Formula	Symmetry	Theory	Cv (T = 50 K) [J/(mol K)]	Cv (T = 100 K) [J/(mol K)]	Cv (T = 200 K) [J/(mol K)]	Cv (T = 298 K) [J/(mol K)]	Cv (T = 600 K) [J/(mol K)]	Cv (T = 1000 K) [J/(mol K)]
InBS$_{2}$	R-3m	r2SCAN	28.8	46.0	68.0	80.4	93.6	97.2
barium copper gallium sulfide Ba$_{2}$CuGaS$_{4}$	P2$_{1}$/m	r2SCAN	72.0	130.4	173.6	187.2	196.0	198.4
CsEr2Ag3Te5	Cmcm	r2SCAN+rVV10	164	235	264	270	273	274
Y-Mn-Au compound Y$_{3}$MnAu$_{5}$	R-3	r2SCAN	123.3	186.3	213.3	219.6	223.2	224.1
Al$_{2}$Te$_{2}$Se	Imm2	r2SCAN+rVV10	45.5	75.5	104.0	114.0	122.0	123.5
sodium cerium selenide NaCeSe$_{2}$	R-3m	r2SCAN+rVV10	40.0	76.0	92.8	96.4	98.8	99.6
strontium niobium oxide SrNb$_{8}$O$_{14}$	Pbam	r2SCAN	53	166	352	444	536	559
Sc$_{4}$As$_{3}$S	Cmmm	r2SCAN	34.4	108.0	168.0	184.8	196.0	198.4